Computed values

SrLaAg2Sn2 [P-3m1] | GGA-PBEsol | product of resistivity and electron mean free path in the ab plane: 24.84 10⁻¹⁶ Ω m² | ρ$_{0}$ × λ (∥ c): 25.12 10⁻¹⁶ Ω m² | polycrystalline Poisson's ratio ν (Hill average): 0.252 | speed of sound (longitudinal, polycrystalline): 3.578 km s⁻¹ | polycrystalline transverse sound velocity: 2.060 km s⁻¹ | θ$_{D}$ from the mean sound velocity: 228.5 K
TaPd [P4/nmm] | r²SCAN | product of resistivity and electron mean free path in the ab plane: 10.04 10⁻¹⁶ Ω m² | ρ$_{0}$ × λ (∥ c): 20.61 10⁻¹⁶ Ω m²
YNb$_{2}$Ru$_{3}$ [P4/mmm, tetragonal] | GGA-PBEsol | product of resistivity and electron mean free path in the ab plane: 13.38 10⁻¹⁶ Ω m² | ρ$_{0}$ × λ (∥ c): 9.503 10⁻¹⁶ Ω m² | polycrystalline Poisson's ratio ν (Hill average): 0.335 | speed of sound (longitudinal, polycrystalline): 5.124 km s⁻¹ | polycrystalline transverse sound velocity: 2.550 km s⁻¹ | θ$_{D}$ from the mean sound velocity: 332.9 K
YCuNiGe2 [I-4m2] | GGA-PBEsol | product of resistivity and electron mean free path in the ab plane: 15.28 10⁻¹⁶ Ω m² | ρ$_{0}$ × λ (∥ c): 8.439 10⁻¹⁶ Ω m² | polycrystalline Poisson's ratio ν (Hill average): 0.302 | speed of sound (longitudinal, polycrystalline): 5.179 km s⁻¹ | polycrystalline transverse sound velocity: 2.758 km s⁻¹ | θ$_{D}$ from the mean sound velocity: 364.5 K